intermetallic BaMg2Bi2 in P-3m1, no. 164, temperature: 300, mass of: Mg, mass: 65.0
functional: Boltzmann equation in r2SCAN, with Mg's mass set to 65
four-phonon contribution to the total scattering rate of heat-carrying phonons at 300 K with one element's mass modified (BTE, r2SCAN): 7.2 %
κ-weighted median phonon MFP at 300 K with mass substitution on one element (Boltzmann transport, r2SCAN meta-GGA): 27.6 nm
r2SCAN phonon thermal conductivity in the a direction at 300 K from Boltzmann transport theory with one element's mass artificially altered: 3.55 W m-1 K-1
r2SCAN lattice thermal conductivity κ_lat in the b direction at 300 K from the Boltzmann transport equation with one element's mass altered: 3.55 W m-1 K-1
phonon thermal conductivity in the c direction at 300 K from the BTE with r2SCAN force constants and one element assigned a different mass: 3.22 W m-1 K-1